First-principles data

Within DFT (r2SCAN), Nb₂AuC(0001) surface [P6₃/mmc] (remark: on the Nb side of (0001), next to Nb) is found to have a dissociation barrier of adsorbed H₂O (r2SCAN) of 0.34 eV, a r2SCAN final-state (FS) energy of H₂O split into neighbouring adsorbates of -3.40 eV and a H₂O dissociation TS energy (r2SCAN) of -0.42 eV.